Computed values

| Formula | Space group | System | Functional | Remark | Result |
|---|---|---|---|---|---|
| SrGeO3 | Pm-3m | Ga on Ge's site | the study of a defect (r²SCAN, against HSE06's band edges, with one trapped carrier's self-interaction removed) | - | formation energy of the defect with the Fermi level at mid-gap, under growth conditions that favour it 1.12 eV |
| Sn₂SiF₈ | C2/m, no. 12 | hole carriers | HSE06 with spin–orbit coupling | - | thermopower S with 1e+18 carriers/cm³ at 600 K 783 μV K⁻¹; thermopower S with 1e+19 carriers/cm³ at 600 K 584 μV K⁻¹; thermopower S with 1e+20 carriers/cm³ at 600 K 386 μV K⁻¹; thermopower S with 1e+21 carriers/cm³ at 600 K 186 μV K⁻¹ |
| FePt₄ | I4/m, no. 87 | - | r²SCAN | - | volume per atom 14.8 A^3/atom |
| Y₃Au₄Zn₇ | C2/m, no. 12 | - | r²SCAN | - | volume per atom 18.4 A^3/atom |
| Na₂CrF₄ | P2₁/c, no. 14 | - | r²SCAN+U | - | density 3.26 g/cm^3; energy relative to competing phases 68 meV/atom |
| LiCoC₄O₄ | P-43m, no. 215 | B_C, dopant: B, 25% | PBEsol+DMFT | - | maximum long-time d-shell magnetic moment in the paramagnetic phase 0.275 μ_B; largest instantaneous d-shell moment m_inst 1.313 μ_B |
| ScTiIrCu | F-43m, no. 216 | - | r²SCAN | - | N(EF) including spin-orbit coupling 0.86 per eV per atom; atomization energy per atom with SOC 5.34 eV/atom |
| Ba2La4CuPtO10 | Cmmm | - | r²SCAN and HSE06 | - | total (electronic + ionic) dielectric constant 27.7 |
| NaAlS₂ | C2/c, no. 15 | - | PBEsol | - | min. optical phonon freq. at Γ (imag. as negative) 94.85 cm^-1; average electronic part of the relative permittivity 4.286; orientationally averaged refractive index in the long-wavelength limit 2.070 |
| K₂SmP₂S₇ | C2, no. 5 | - | r²SCAN+rVV10 and r²SCAN | - | 44 component of the elastic stiffness tensor in Voigt notation 1.0 GPa; 55 component of the elastic stiffness tensor in Voigt notation 2.8 GPa; 66 component of the elastic stiffness tensor in Voigt notation 14.6 GPa; 15 component of the elastic stiffness tensor in Voigt notation 3.8 GPa; 25 component of the elastic stiffness tensor in Voigt notation 2.9 GPa; 35 component of the elastic stiffness tensor in Voigt notation 3.8 GPa |
| Rb₃ScPu₂Te₆ | C2/m, no. 12 | - | r²SCAN+rVV10 | - | volume per atom 37.0 A^3/atom |
| LaNiRuB2 | I-4m2 | - | r²SCAN | - | volume-normalized absorption cross section of a small nanosphere in water (400–700 nm) 16 μm²/μm³; volume-normalized absorption cross section of a small nanosphere in water (700–1350 nm) 6.5 μm²/μm³ |
| SnNbF6 | P-3 | - | r²SCAN+rVV10 | - | net spin moment 0.00 μ_B/atom |
| AgInAl4Te8 | C2 | - | r²SCAN+rVV10 | - | silver 4d occupation number per atom 9.9; DOS-weighted average of E − E_VBM over occupied Ag 4d states -3.45 eV; indium 5s occupation number per atom 1.1; DOS-weighted average of E − E_VBM over occupied In 5s states -6.26 eV; indium 5p occupation number per atom 1.7; aluminum 3p occupation number per atom 1.8 |
| PtPd₃ | I4/mmm, no. 139 | - | SCAN | - | density of states N(E) averaged over approximately EF ± 0.2 eV 1.882 states/eV per atom; avg. Fermi velocity vF 2.750 10⁵ m/s; total energy with respect to the Pm-3m structure 10.28 meV/atom |
| Y6TeO12 | R-3 | - | r²SCAN | - | yttrium electric field gradient (Vzz) -13.0 ×10²¹ V/m²; (Vxx − Vyy)/Vzz at the Y site 0.33; tellurium electric field gradient (Vzz) 2.91 ×10²¹ V/m²; (Vxx − Vyy)/Vzz at the Te site 0.00 |
| ferroelectric orthorhombic ZrO₂ | - | Pt_Zr, growth conditions giving the lowest defect formation energy | r²SCAN with HSE06 band edges | - | formation energy in the +2 charge state with the Fermi level at the valence band maximum -0.23 eV; formation energy in the +1 charge state with the Fermi level at the valence band maximum 0.43 eV; formation energy in the 0 charge state with the Fermi level at the valence band maximum 1.66 eV; formation energy in the -1 charge state with the Fermi level at the valence band maximum 4.51 eV; formation energy in the -2 charge state with the Fermi level at the valence band maximum 7.55 eV; formation energy in the -3 charge state with the Fermi level at the valence band maximum 12.01 eV |
| YVₓAs₁₋ₓO₄ (x = 0.5) | I4₁/amd, no. 141 | randomly substituted solid solution | r²SCAN | - | energy of mixing -0.7 meV/atom; interaction parameter Ω -0.016 eV per shared site; density 4.52 g/cm^3; excess volume relative to Vegard's law 0.0 % |
| TbPO4 | I41/amd | at 300 K | r²SCAN | - | force from third-order IFCs as % of that from second-order IFCs at classical thermal displacements 13; percent 4-phonon contribution to τ⁻¹ of heat-carrying phonons 5; coherence contribution to lattice thermal conductivity in percent 1 |
| Ta4NiH5 | Pbcm | - | r²SCAN | - | density 13.85 g/cm^3; energy relative to competing phases 80 meV/atom; E_coh per atom 4.95 eV/atom; density of states at the Fermi level 0.41 per eV per atom |
| ScZr4In | Cmmm | (010) surface, 7.1 Å film | PBEsol | - | density of states N(E) averaged over approximately EF ± 0.2 eV 1.806 states/eV per atom |
| RbTlMgCl₆ | P312, no. 149 | - | r²SCAN+rVV10 | - | DOS-weighted average of E − E_VBM over occupied Cl 3p states -1.05 eV |
| Bi₂(SeO₃)₃ | P2₁/c, no. 14 | Liᵢ | r²SCAN with HSE06 band edges | further charges may be stable | ε(1+/0) − Ev 3.21 eV; donor ionization energy (1+/0) 1.57 eV |
| Cd₂MgSTe₂ | Cm, no. 8 | - | PET-OMAD-S (machine-learned potential) | without LO-TO splitting | highest Γ-point phonon frequency 333 cm^-1 |